Mg3Cu4Al in I4/mmm by SG4 -> volume of the unit cell 231.3 Å³, number of atoms in the cell 16, volume per atom 14.46 Å³
sodium auride (NaAu) in Fm-3m by LDA -> volume of the unit cell 186.1 Å³, number of atoms in the cell 8
V3Ru in Cmcm by HSE06 -> volume of the unit cell 207.0 Å³, number of formula units Z 4
Sr2ZrSnO6 in Fm-3m by MACE-MPA-0 (machine-learned potential) -> volume of the unit cell (Z = 4) 570.3 Å³
Ca2OsIO6 in C2/m by r2SCAN -> volume of the unit cell (Z = 2) 296.2 Å³
InGa2AlP2As2 in Pm by rev-vdW-DF2 -> volume of the unit cell 188.3 Å³, number of atoms in the cell 8
HfAuZnIn in F-43m by PET-OMAD-S (machine-learned potential) -> volume of the unit cell 291.8 Å³, number of formula units Z 4
HgBiS2 in P3m1 by rev-vdW-DF2 -> volume of the unit cell (4 atoms) 125.3 Å³
Tl24Zn7SnCl40 in I-4m2 by HSEsol -> volume of the unit cell (Z = 2) 3992 Å³, volume per atom 27.72 Å³
KGeClF2 in P21/m by r2SCAN -> volume of the unit cell (10 atoms) 222.9 Å³
PrNi3Ge2 in P6/mmm by PBE -> volume of the unit cell (6 atoms) 95.52 Å³, volume per atom 15.92 Å³
lanthanum zirconate (La2Zr2O7) in Fd-3m by HSE06 -> volume of the unit cell 1254 Å³, number of formula units Z 8
Pb2BiVO6 in P4/mmm by PET-OMat-S (machine-learned potential) (remark: not the ground state) -> volume of the unit cell 147.5 Å³, number of atoms in the cell 10
Mn2AsBr in P3m1 by LDA -> volume of the unit cell (Z = 1) 83.36 Å³
epsilon-niobium nitride in P63/mmc by r2SCAN -> volume of the unit cell (Z = 4) 86.61 Å³
dicesium trisulfide (Cs2S3) in Cmc21 by PET-MAD-S 1.6 (machine-learned potential) -> volume of the unit cell 696.0 Å³, number of atoms in the cell 20